formula	symmetry	functional	rms electron velocity at the Fermi level [10⁵ m/s]	ωp (E ∥ a) [eV]	unscreened plasma frequency along b [eV]	Drude plasma frequency for E ∥ c [eV]
BiO₂F	P4/mmm, No. 123	DFT-r2SCAN	5.80	3.85	3.85	1.57